Ra₅Po₄S (Immm, orthorhombic)
functional: r2SCAN+rVV10
⟨q_Bader⟩(Ra): 1.43 e
⟨q_Bader⟩(Po): -1.40 e
⟨q_Bader⟩(S): -1.52 e

MnIn₂SnO₆ (R3̄, rhombohedral), neutral Cu in an interstitial position, relative to the pure elements, supercell of 30 atoms
functional: r²SCAN
remark: not the ground state
defect formation energy: 2.37 eV

EuCo2(AsO4)2 (R-3)
functional: r2SCAN+U
density of states at the Fermi level: 0.12 per eV per atom

Ti2SbP (P63/mmc)
functional: r²SCAN
shear modulus μ: 76.7 GPa
Young's modulus of elasticity: 190 GPa
Poisson's ratio σ: 0.24
crystal density: 5.72 g/cm³
modulus of hydrostatic compression: 121 GPa
A^U: 0.60

HgO (P63mc)
functional: MACE-MPA-0 (machine-learned potential)
remark: doubtful: it relaxed to a cell whose proportions differ from the given one's by over 8%
ΔH_f: -0.32 eV/atom
experimental value: HgO (montroydite, Pnma): formation enthalpy = -21.71 kcal/mol (red form)

BaCuSeF (P4/nmm), La on Ba's site, in the growth that favours it most
functional: r2SCAN with HSE06 band edges
remark: further charges may be stable
defect formation energy E^f for a mid-gap Fermi level: 0.99 eV

Ag₂AuIn (P4/mmm, tetragonal)
functional: DFT-LDA
average DOS within approximately ±0.2 eV of the Fermi level: 0.280 states/eV per atom
average Fermi velocity: 12.00 10⁵ m/s

BaAl₂Se₄ (P4/nbm, tetragonal), (100) surface plane, outermost layer 2 Se, subsurface BaAl₂, from the bulk band edges
functional: HSE
surface ionisation energy: 6.68 eV

kesterite-type Ag₂ZnGeS₄, in the Ag₂ZnSiS₄ lattice
functional: HSE
remark: without LO-TO splitting
highest Γ-point phonon frequency: 397 1/cm

CoCu₄ (P4₂/m, tetragonal)
functional: MACE-MPA-0 (machine-learned potential)
elastic stiffness coefficient c44: 85.00 GPa
Poisson's ratio (Hill): 0.325
isotropic aggregate V_P: 4.871 km/s
v_t (polycrystal): 2.481 km/s
Θ_D (elastic): 363.4 K

MgNi₂Cu₃ (P6/mmm, hexagonal)
functional: r²SCAN
number of 3d electrons per nickel atom in filled states: 9.0
occupied Ni 3d band center relative to the Fermi level: -1.40 eV
number of 3d electrons per copper atom in filled states: 9.8
occupied Cu 3d band center relative to the Fermi level: -3.02 eV

palladium monosulfide (P6₃/mmc, hexagonal)
functional: MACE-MPA-0 (machine-learned potential)
remark: doubtful: the cell is unstable against strain in DFT
elastic stiffness coefficient c11: 72.84 GPa
elastic stiffness coefficient c12: 124.5 GPa
elastic stiffness coefficient c13: 103.2 GPa
elastic stiffness coefficient c33: 170.9 GPa
elastic stiffness coefficient c44: -1.46 GPa

B1 strontium monoxide, Li replacing Sr
functional: r2SCAN with HSE06 band edges
remark: further charges may be stable
no. of unpaired electrons for defect charge 0: 1
no. of unpaired electrons for defect charge -1: 0.00

Th₂CN (R3̄m, rhombohedral)
functional: r2SCAN+rVV10
crystal density: 11.14 g/cm³
formation energy with respect to competing phases: -3 meV/atom
cohesive energy (E_coh): 7.44 eV/atom
DOS at E_F: 0.31 per eV per atom

RbLa₉Ir₄O₂₄ (I4/m, tetragonal)
functional: r²SCAN
remark: without LO-TO splitting
highest Γ-point phonon frequency: 709 1/cm

SrCa₂WN₄ (Pbca, orthorhombic)
functional: r²SCAN
√⟨u²⟩ per Cartesian component for Sr at 298 K: 0.096 Å
√⟨u²⟩ per Cartesian component for Ca at 298 K: 0.085 Å
√⟨u²⟩ per Cartesian component for W at 298 K: 0.066 Å
√⟨u²⟩ per Cartesian component for N at 298 K: 0.100 Å

Ti6PdPb (Pm-3)
functional: r²SCAN
crystal density: 7.264 g/cm³
nearest-neighbor distance averaged over all atoms: 2.577 Å
length of lattice vector a: 5.159 Å
average distance from the Pb site to its 12 nearest neighbors: 2.908 Å

KCuMnTe₃ (P2₁/m, monoclinic)
functional: r2SCAN+rVV10
modulus of the copper nuclear quadrupole coupling e²Qq/h: 7.77 MHz
maximum copper nuclear quadrupole resonance (NQR) frequency: 4.14 MHz
Mn-site V_zz: 0.70 ×10²¹ V/m²
asymmetry parameter η of the Mn EFG tensor: 0.58
modulus of the manganese nuclear quadrupole coupling e²Qq/h: 5.57 MHz
maximum manganese nuclear quadrupole resonance (NQR) frequency: 1.58 MHz

NbCr₂Ni₉ (P4/mmm, tetragonal)
functional: r²SCAN
absorptive part ε_2 of the interband dielectric function averaged from 800 to 2500 nm: 52

La₃RuPb (Pm3̄m, cubic)
functional: PET-OMAD-S (machine-learned potential)
compression modulus: 51 GPa

Na4SnTe4 (P212121)
functional: r2SCAN+rVV10
formation energy relative to the convex hull: 0.0 meV/atom
cohesive energy (E_coh): 2.85 eV/atom
crystal density: 4.21 g/cm³
ΔH_f (incl. SOC): -0.840 eV/atom
experimental value: density = 4.15 g/cm³ (orthorhombic, direct density measurement)

(H₃O)₂SO₄·6H₂O (Cc, monoclinic)
functional: r2SCAN+rVV10
⟨q_Bader⟩(H): 0.65 e
⟨q_Bader⟩(S): 4.07 e
⟨q_Bader⟩(O): -1.31 e

Ca₂AtBr₃ (R3̄m, rhombohedral)
functional: r2SCAN+rVV10
At-site V_zz: 10.9 ×10²¹ V/m²
asymmetry parameter η of the At EFG tensor: 0.00
Br-site V_zz: -3.07 ×10²¹ V/m²
asymmetry parameter η of the Br EFG tensor: 0.68
modulus of the bromine nuclear quadrupole coupling e²Qq/h: 22.9 MHz
maximum bromine nuclear quadrupole resonance (NQR) frequency: 12.3 MHz

LaCu₂B₂C (I4/mmm, tetragonal), in the LaIr₂B₂C lattice
functional: MS-PBEl
average DOS within approximately ±0.2 eV of the Fermi level: 0.447 states/eV per atom

NaCoInF₆ (P3̄1c, trigonal)
functional: r2SCAN+U
Na-site V_zz: 0.163 ×10²¹ V/m²
asymmetry parameter η of the Na EFG tensor: 0.00
modulus of the sodium nuclear quadrupole coupling e²Qq/h: 0.409 MHz
maximum sodium nuclear quadrupole resonance (NQR) frequency: 0.205 MHz
Co-site V_zz: 9.65 ×10²¹ V/m²
asymmetry parameter η of the Co EFG tensor: 0.00

RuCu₃ (Pm3̄m, cubic)
functional: GGA-PBEsol
compression modulus: 203 GPa

NaTlF4 (P3121)
functional: r2SCAN shifted to the HSE06 gap
long-wavelength refractive index: 1.60
optical dielectric constant: 2.56
refractive index n (λ = 589 nm): 1.62
static electronic birefringence: 0.028
birefringence at 589 nm: 0.030
reciprocal dispersive power: 34

rhodium bromide, Te replacing Br in a sheet, substitution level 1/24
functional: GGA-PBEsol
remark: doubtful
ionisation energy: 5.84 eV

TaNi2In (Fm-3m)
functional: HSE12s
average DOS within approximately ±0.2 eV of the Fermi level: 0.335 states/eV per atom
average Fermi velocity: 5.601 10⁵ m/s

Cr(110)/MgTiO₃(101̄4)
functional: r2SCAN+rVV10
separation between the metal and substrate slabs: 1.25 Å

Gd₃MgAlS₇ (P6₃, hexagonal), temperature: 600 K
functional: r²SCAN
κ_ph: 1.1 W m⁻¹ K⁻¹
κ_L (isotopically pure): 1.1 W m⁻¹ K⁻¹
lattice thermal conductivity of a polycrystal with 100 nm grains: 0.88 W m⁻¹ K⁻¹
lattice thermal diffusivity: 0.56 mm²/s
C_V/V: 1.89 MJ/(m³ K)
C_v-weighted anharmonic phonon linewidth as % of frequency: 4.2

Bi₃Ga₅O₁₂ (Ia3̄d, cubic), N replacing O
functional: HSE
(+1/0) defect level above the top of the valence band: 0.47 eV
(+1/0) defect level below the bottom of the conduction band: 3.94 eV
(0/-1) defect level above the top of the valence band: 0.94 eV
(0/-1) defect level below the bottom of the conduction band: 3.46 eV